Calculated properties

| crystal | space group | case | theory | remark | result |
|---|---|---|---|---|---|
| intermetallic RbEuBi | #129 | - | r2SCAN+rVV10 | - | ⟨V_Bader⟩(Rb) 35.8 Å^3; ⟨V_Bader⟩(Eu) 26.8 Å^3; ⟨V_Bader⟩(Bi) 70.6 Å^3 |
| zinc tin phosphide ZnSnP14 | #62 | Ge on the P site, Wyckoff 8d, x = 0.02, y = 0.58, z = 0.85 | r2SCAN with HSE06 band edges | further charges may be stable | zero-phonon line energy E_ZPL for capture of an electron by the defect with charge 0 1.33 eV; lattice relaxation energy for electron capture by the 0 charge state 0.29 eV; mean phonon energy ħω for electron capture at q = 0 21 meV; lower bound on the electron–phonon coupling strength (Huang–Rhys S) for electron capture at defect charge 0 13.9; classical barrier for nonradiative electron capture in the 0 charge state 0.93 eV; emission maximum assuming radiative electron capture by a center of charge 0 1.04 eV |